DFT results

platinum nickel germanide PtNi₂Ge₄ (R3̄m), (0001) in-plane biaxial strain of +1.2%; DFT-r2SCAN; out-of-plane strain normal to (0001): -0.641 %
barium gold arsenide Ba₂AuAs (Fm3̄m), (321) surface plane; DFT-r2SCAN; surface energy per unit area: 0.5 J/m2
yttrium tungsten nitride YWN₃ (C2/c), point defect W(N), crystallographic site 8f, atomic coordinates (0.13, 0.24, 0.15); DFT-HSE06 (remark: further charges may be stable); E(+2/+1) - E_VBM: 1.90 eV; E_CBM - E(+2/+1): 1.47 eV; E(+1/−1) - E_VBM: 2.93 eV; E_CBM - E(+1/−1): 0.45 eV; E(−1/−2) - E_VBM: 3.16 eV; E_CBM - E(−1/−2): 0.21 eV
Sr₂Ge₂Bi (P4/mbm); r²SCAN+rVV10; shortest Ge–Ge bond length: 2.50 Å; nearest-neighbour Ge–Bi distance: 3.16 Å; nearest-neighbour Sr–Ge distance: 3.26 Å
Ni₅CuGa₃ intermetallic (P6₃/mcm); DFT-r2SCAN; CIELAB lightness L*: 75; a* (CIELAB colour): 4; b* (CIELAB color): 10; CIELAB chroma C*: 11
Mg₁₆GaAl₁₂ intermetallic (I4̄3m); DFT-r2SCAN; V/N: 20 Å3/atom
TiAuIn intermetallic (F4̄3m); DFT-r2SCAN; lowest q = 0 optical phonon frequency ν_opt (minus sign if imaginary): 165.4 cm-1; average κL at 300 K: 13.16 W/mK; average lattice thermal conductivity of the isotopically pure crystal at 300 K: 13.23 W/mK
rubidium lithium gallium sulfide RbLiGa₂S₄ (I4̄), (100) in-plane biaxial strain of +1%; DFT-HSE06; lowest q = 0 optical phonon frequency ν_opt (minus sign if imaginary): 47.29 cm-1
CmSI (R3̄m); r²SCAN+rVV10; total magnetization: 0.00 μB per formula unit
magnesium nickel telluride MgNi₂Te₃ (P6₃22); PBEsol+SOC; computed VBM–CBM gap: 0.0 eV
Ba₄BiAsI₂ (P2/m); r²SCAN+rVV10; V/N: 44 Å3/atom
CB4Cl6O (R3m), at 1.5 GPa; r²SCAN+D3(BJ); lowest q = 0 optical phonon frequency ν_opt (minus sign if imaginary): 40.01 cm-1